compound & symmetry & system & functional & remark & result \\
\hline
Zr$_3$Ti$_2$Zn & #123 & - & DFT-PBEsol & - & volume 19.0 Å³/atom \\
amorphous Ga$_{28}$Ge$_{29}$Se$_{17}$Te$_{26}$ & - & - & r2SCAN+rVV10 & a learned potential made the glass & density 5.186 g/cm³; Young's modulus 43.066 GPa; mean coordination 3.397; mean bond length 2.561 Å; formation energy -0.194 eV/atom \\
Mg3CoAl3Ge2 & P-62m & - & DFT-r2SCAN & - & resistivity times mean free path along worst axis 45.0 ×10⁻¹⁶ Ω m² \\
Ba$_2$Sr$_2$As$_2$O & #139 & - & r2SCAN+rVV10 & without LO-TO splitting & highest zone-center phonon frequency 328 cm-1 \\
BaSrCdSb$_2$ & #36 & - & r2SCAN+rVV10 & - & shear modulus 21.1 GPa; Young's modulus 52.7 GPa; Poisson ratio 0.25; density 5.51 g/cm³; hydrostatic bulk modulus 32.6 GPa; universal anisotropy index 0.91 \\
Ca$_3$Ni$_6$PtC$_2$ & #166 & - & DFT-r2SCAN & - & field gradient Vzz (Ni) -2.43 ×10²¹ V/m²; quadrupole coupling size (Ni) 9.51 MHz; highest NQR line (Ni) 4.76 MHz; field gradient's asymmetry (C) 0.00 \\
chalcopyrite BeSiAs$_2$ & #122 & - & HSE06 with spin-orbit coupling, on the junction's k-mesh & - & calculated band gap of the junction's crystal, with spin-orbit coupling 1.56 eV \\
TlBi$_3$F$_{10}$ & #225 & - & DFT-r2SCAN & - & isochoric specific heat at 298 K 0.315 J/(g K) \\
Cr$_3$Ru$_4$Zn & #229 & - & DFT-r2SCAN & - & density 9.77 g/cm³; energy above competing phases 161 meV/atom; cohesive energy 4.51 eV/atom; states at Fermi level 1.09 per eV per atom \\
NaPbLaBr6 & P-31c & - & DFT-r2SCAN & - & r2SCAN gap without the coupling 3.78 eV \\
LaMoO$_4$ & #125 & - & r2SCAN+U & - & net magnetic moment 0.00 μB/atom \\
NaBi$_2$IrO$_6$ & #14 & - & r2SCAN shifted to the HSE06 gap & - & calculated onset above band gap 0.12 eV; onset of direct absorption at 10 per μm 1.59 eV; direct absorption at 589 nm 32 per μm; efficiency of an ideal solar cell 0.5 μm thick by direct absorption 28.3 % \\
Ti$_3$Te$_4$ & #12 & (4 0 $\bar{1}$) slab, outermost layer a half layer of TiTe$_2$, subsurface Ti & r2SCAN+rVV10 & - & moment within spheres of topmost atoms (Ti) 1.21 μB \\
CrNi & P4/mmm & - & DFT-r2SCAN & - & quadrupole coupling size (Ni) 3.09 MHz; highest NQR line (Ni) 1.55 MHz \\
Mg$_{10}$Ag$_3$Au$_3$ & #189 & - & DFT-r2SCAN & - & colour CIELAB (L*) 93; colour CIELAB (a*) 0.00; colour CIELAB (b*) 1; colour CIELAB (C*) 1 \\
Ni3Ti-type HfPt$_3$ & - & - & DFT-r2SCAN & - & electrons per atom (filled shells, Hf 5d) 2.9; band centre from the Fermi level (filled shells, Hf 5d) -4.04 eV; electrons per atom (filled shells, Pt 5d) 9.0; band centre from the Fermi level (filled shells, Pt 5d) -3.86 eV \\
Al$_4$W$_5$ & #164 & - & PET-OMAD-S (machine-learned potential) & - & lowest optical phonon at the zone centre (negative if imaginary) 37.21 cm⁻¹ \\
Tl$_2$AgCu$_2$F$_7$ & #139 & - & DFT-r2SCAN & - & net magnetic moment 0.00 μB/atom \\
CsUNbO6 & P21/c & - & DFT-r2SCAN & - & energy above hull 0.0 meV/atom; cohesive energy 6.32 eV/atom; density 5.43 g/cm³; formation energy with spin-orbit coupling -3.042 eV/atom \\
Mg2Sc3Hf & P4/mmm & - & DFT-HSE06 & - & density of states within about 0.4 eV of the Fermi level 0.682 states/eV per atom \\
InSbGeSe$_4$ & #160 & - & vdW-DF2 & - & volume 29.4 Å³/atom \\
Tl$_2$Mn$_2$TiTe$_6$ & #12 & - & r2SCAN+rVV10 & - & field gradient Vzz (Ti) 0.87 ×10²¹ V/m²; field gradient's asymmetry (Ti) 0.89; quadrupole coupling size (Ti) 5.18 MHz; highest NQR line (Ti) 1.02 MHz \\
C$_{16}$H$_{12}$BrNO & #2 & - & r2SCAN+rVV10 shifted to the HSE06 gap & - & onset of direct absorption at 1 per μm 3.77 eV; calculated onset above band gap 0.14 eV; onset of direct absorption at 10 per μm 3.83 eV; direct absorption at 589 nm 0.00 per μm; efficiency of an ideal solar cell 0.5 μm thick by direct absorption 0.4 % \\
Bi$_4$Ta$_2$O$_{11}$ & #2 & Pb$_{Bi}$ defect, site 2i at 0.07 0.05 0.32, in the growth that favours it most & r2SCAN with HSE06 band edges & - & formation energy with Fermi level at valence band top (charge -1) 1.90 eV \\